Formula & Space group & Case & Theory & Average volume per atom [Å^3/atom] \\
\hline
Dy$_{5}$Rh$_{2}$O$_{12}$ & C2/m, #12 & - & r²SCAN & 13.0 \\
B$_{4}$NP$_{2}$As & P3m1, #156 & 7.5 GPa & r²SCAN & 10.4 \\